First-principles data

HSE06 + spin-orbit coupling gives p-type conduction in YBiSn2O7 (Imma) a Seebeck coefficient at 300 K (doping 1e+18 per cm³) of 533 μV/K, a Seebeck coefficient at 300 K (doping 1e+19 per cm³) of 336 μV/K, a Seebeck coefficient at 300 K (doping 1e+20 per cm³) of 155 μV/K and a Seebeck coefficient at 300 K (doping 1e+21 per cm³) of 50 μV/K. hybrid DFT (HSE06) predicts that a magnesium atom occupying a hafnium lattice site neighboring a missing oxygen atom (Mg_Hf–v_O) in HfZrO4 (Pc) (ordered alloy structure) (remark: the host may rearrange around Mg_Hf–v_O(+2); a lower state of Mg_Hf–v_O(+2) may be missing) has a net spin moment (charge +2) of 0 μB. DFT (r2SCAN) predicts that a neutral Sc vacancy in YSc5N6 (C2/m) (site 4g at 0 0.33 0, Sc-rich) has a unrelaxed formation energy of 11.03 eV. SCAN predicts that Nb3In (Pm-3n) (-2% biaxial strain in the (001) plane) has a density of states within about 0.2 eV of the Fermi level of 1.327 states/eV per atom. r²SCAN with HSE06 band edges predicts that an aluminum atom occupying a zinc lattice site (Al_Zn) in BiZn2VO6 (P-1) (crystallographic site 2i, (x, y, z) = (0.28, 0.91, 0.59)) (remark: further charges may be stable) has a zero phonon line (hole capture at charge 0) of 3.14 eV, a relaxation energy (hole capture at charge 0) of 0.80 eV, a mean phonon energy (hole capture at charge 0) of 76 meV, a lower bound on the Huang Rhys factor (hole capture at charge 0) of 10.6, a classical barrier to nonradiative capture (hole capture at charge 0) of 1.70 eV and an emission peak if radiative (hole capture at charge 0) of 2.33 eV. rVV10 gives C18H10Cl2As2 (P21/c) a hole mass (harmonic mean over directions) of 3.746 m_e. DFT (r2SCAN) gives Ti2W4Al3C3 (C2/c) a states at Fermi level with spin-orbit coupling of 0.41 per eV per atom and a cohesive energy with spin-orbit coupling of 6.45 eV/atom. hybrid DFT (HSE06) predicts that C8H12CdN6S4 (P21/c) has a calculated band gap of 4.86 eV.